crystal	space group	method	result
Pd2Cd5Au	No. 65	PBEsol	unit cell volume (Z = 2) 282.2 Å³
Ti5MoN6	No. 164	PBEsol	unit-cell volume (Z = 1) 112.5 Å³
TbB2	P6/mmm	rev-vdW-DF2	volume of the unit cell (3 atoms) 36.48 Å³
ZnMnCrO4	No. 15	r²SCAN	unit-cell volume 292.3 Å³; number of formula units Z 4; volume per atom 10.44 Å³